{"compound": "hexagonal ordered Ge0.5Si0.5", "space_group": "P-6m2", "method": "r²SCAN", "S_vib at 50 K [J/(mol K)]": 1.9, "S_vib at 100 K [J/(mol K)]": 6.8, "S_vib at 200 K [J/(mol K)]": 16.8, "S_vib at 298 K [J/(mol K)]": 24.7, "S_vib at 600 K [J/(mol K)]": 40.8, "S_vib at 1000 K [J/(mol K)]": 53.2}
{"compound": "W2Se3S", "space_group": "P-6m2", "method": "r²SCAN+rVV10", "S_vib at 50 K [J/(mol K)]": 13.8, "S_vib at 100 K [J/(mol K)]": 49.2, "S_vib at 200 K [J/(mol K)]": 118.8, "S_vib at 298 K [J/(mol K)]": 170.4, "S_vib at 600 K [J/(mol K)]": 270.0, "S_vib at 1000 K [J/(mol K)]": 345.0}
{"compound": "a-Ge32Sb27Te41", "method": "r²SCAN+rVV10", "remark": "a learned potential made the glass", "S_vib(300 K) [k_B per atom]": 5.54, "ZPVE [meV per atom]": 20.6}
{"compound": "solid PdSn2", "method": "r²SCAN", "excess volume relative to the pure elements [%]": -6.52, "formation energy (E_form) [kJ/mol]": -121.5, "energy above the convex hull of competing phases [kJ/mol]": -7.2}
{"compound": "monoclinic NiPS", "space_group": "P21/c", "method": "r²SCAN", "convex hull distance ΔE_hull [meV per atom]": 35, "crystal binding energy relative to isolated atoms [eV atom⁻¹]": 4.08, "DOS(E_F) [per eV per atom]": 0.42, "Sommerfeld constant without mass enhancement [mJ/(mol K²)]": 2.94, "ρ [g cm⁻³]": 4.61}
{"compound": "monoclinic BiTeSe4", "space_group": "P2/m", "method": "r²SCAN+rVV10", "convex hull distance ΔE_hull [meV per atom]": 96, "crystal binding energy relative to isolated atoms [eV atom⁻¹]": 2.74, "DOS(E_F) [per eV per atom]": 0.50, "Sommerfeld constant without mass enhancement [mJ/(mol K²)]": 7.08, "ρ [g cm⁻³]": 6.53, "SOC-corrected formation energy [eV atom⁻¹]": -0.045}
{"compound": "monoclinic Ti4Ni2Al5", "space_group": "P2/m", "method": "r²SCAN", "convex hull distance ΔE_hull [meV per atom]": 104, "crystal binding energy relative to isolated atoms [eV atom⁻¹]": 4.62, "DOS(E_F) [per eV per atom]": 0.51, "Sommerfeld constant without mass enhancement [mJ/(mol K²)]": 13.2, "ρ [g cm⁻³]": 4.37}
{"compound": "Ba2HfTiSe6", "space_group": "R-3m", "method": "r²SCAN+rVV10", "convex hull distance ΔE_hull [meV per atom]": 60, "crystal binding energy relative to isolated atoms [eV atom⁻¹]": 5.02, "DOS(E_F) [per eV per atom]": 0.04, "Sommerfeld constant without mass enhancement [mJ/(mol K²)]": 0.9, "ρ [g cm⁻³]": 5.99, "SOC-corrected formation energy [eV atom⁻¹]": -1.796}
{"compound": "tetragonal CrMnIr6", "space_group": "P4/mmm", "method": "r²SCAN", "convex hull distance ΔE_hull [meV per atom]": 5, "crystal binding energy relative to isolated atoms [eV atom⁻¹]": 6.43, "DOS(E_F) [per eV per atom]": 0.75, "Sommerfeld constant without mass enhancement [mJ/(mol K²)]": 14.24, "ρ [g cm⁻³]": 18.93, "SOC-corrected formation energy [eV atom⁻¹]": -0.250}
{"compound": "Ag4CdGe2S7", "space_group": "Cc", "method": "r²SCAN+rVV10, harmonic, at constant volume", "r²SCAN-calculated harmonic lattice heat capacity C_v at 298 K [J/(mol K)]": 319}
{"compound": "tetragonal ZrTi2Rh", "space_group": "P4/mmm", "method": "r²SCAN", "convex hull distance ΔE_hull [meV per atom]": 106, "crystal binding energy relative to isolated atoms [eV atom⁻¹]": 5.54, "DOS(E_F) [per eV per atom]": 1.04, "Sommerfeld constant without mass enhancement [mJ/(mol K²)]": 9.80, "ρ [g cm⁻³]": 6.99}
{"compound": "Cu3Si", "space_group": "Pm-3m", "method": "r²SCAN", "convex hull distance ΔE_hull [meV per atom]": 36, "crystal binding energy relative to isolated atoms [eV atom⁻¹]": 4.13, "DOS(E_F) [per eV per atom]": 0.27, "Sommerfeld constant without mass enhancement [mJ/(mol K²)]": 2.52, "ρ [g cm⁻³]": 7.81}
{"compound": "trigonal Pt3Zn5Sn2", "space_group": "P-3m1", "method": "PET-MAD, harmonic, on a structure that the potential relaxed and DFT didn't", "ω_upper/ω_lower of the lowest phonon gap (MLIP, 1 if none)": 1, "E_ZP (ML potential) [meV per atom]": 22.7, "vibrational contribution to the entropy at T = 298 K (ML potential) [J/(mol K)]": 418}
{"compound": "orthorhombic ScAl2N3", "space_group": "Cmc21", "method": "r²SCAN, harmonic, at constant volume", "r²SCAN-calculated harmonic lattice heat capacity C_v at 298 K [J/(mol K)]": 97.2}
{"compound": "Ni5Ag", "space_group": "P4/mmm", "method": "PBEsol+DMFT", "electronic specific-heat coefficient γ [mJ/(mol K²)]": 128.16}
{"compound": "tetragonal Sr2AgZn4In3", "space_group": "P-4m2", "method": "r²SCAN", "convex hull distance ΔE_hull [meV per atom]": 74, "crystal binding energy relative to isolated atoms [eV atom⁻¹]": 2.27, "DOS(E_F) [per eV per atom]": 0.48, "Sommerfeld constant without mass enhancement [mJ/(mol K²)]": 11.3, "ρ [g cm⁻³]": 6.33}
{"compound": "monoclinic TaNb4Au", "space_group": "P2/m", "method": "r²SCAN", "convex hull distance ΔE_hull [meV per atom]": 75, "crystal binding energy relative to isolated atoms [eV atom⁻¹]": 6.22, "DOS(E_F) [per eV per atom]": 0.98, "Sommerfeld constant without mass enhancement [mJ/(mol K²)]": 13.80, "ρ [g cm⁻³]": 11.66, "SOC-corrected formation energy [eV atom⁻¹]": -0.049}
{"compound": "tetragonal TiPtAl5", "space_group": "P4/mmm", "method": "PBEsol+DMFT", "electronic specific-heat coefficient γ [mJ/(mol K²)]": 9.828}
{"compound": "tetragonal CaIrRuGe2", "space_group": "I-4m2", "method": "PBEsol+DMFT", "electronic specific-heat coefficient γ [mJ/(mol K²)]": 6.510}
{"compound": "tetragonal Nb2Co2InSb", "space_group": "I-42d", "method": "r²SCAN", "C_V at 50 K [J/(mol K)]": 28.8, "C_V at 100 K [J/(mol K)]": 82.8, "C_V at 200 K [J/(mol K)]": 126.0, "C_V at 298 K [J/(mol K)]": 138.6, "C_V at 600 K [J/(mol K)]": 147.0, "C_V at 1000 K [J/(mol K)]": 148.8}
{"compound": "hexagonal Ba2Pt7Ga12", "space_group": "P-6", "method": "r²SCAN", "convex hull distance ΔE_hull [meV per atom]": 27, "crystal binding energy relative to isolated atoms [eV atom⁻¹]": 4.43, "DOS(E_F) [per eV per atom]": 0.31, "Sommerfeld constant without mass enhancement [mJ/(mol K²)]": 15.1, "ρ [g cm⁻³]": 10.84, "SOC-corrected formation energy [eV atom⁻¹]": -0.697}
{"compound": "Au5Zn3", "space_group": "Immm", "method": "r²SCAN", "convex hull distance ΔE_hull [meV per atom]": 19, "crystal binding energy relative to isolated atoms [eV atom⁻¹]": 2.86, "DOS(E_F) [per eV per atom]": 0.27, "Sommerfeld constant without mass enhancement [mJ/(mol K²)]": 5.12, "ρ [g cm⁻³]": 15.15, "SOC-corrected formation energy [eV atom⁻¹]": -0.180}
{"compound": "orthorhombic Ti6Ru5Rh", "space_group": "Immm", "method": "r²SCAN", "convex hull distance ΔE_hull [meV per atom]": 3, "crystal binding energy relative to isolated atoms [eV atom⁻¹]": 6.25, "DOS(E_F) [per eV per atom]": 0.34, "Sommerfeld constant without mass enhancement [mJ/(mol K²)]": 9.7, "ρ [g cm⁻³]": 8.59}
{"compound": "rhombohedral Sc4PdAg2Ga", "space_group": "R-3m", "method": "r²SCAN", "convex hull distance ΔE_hull [meV per atom]": 14, "crystal binding energy relative to isolated atoms [eV atom⁻¹]": 4.13, "DOS(E_F) [per eV per atom]": 0.74, "Sommerfeld constant without mass enhancement [mJ/(mol K²)]": 13.92, "ρ [g cm⁻³]": 6.21}